We ran r2SCAN on AuNb2Zn (space group P21/m) and found that its N(E_F) is 0.82 per eV per atom.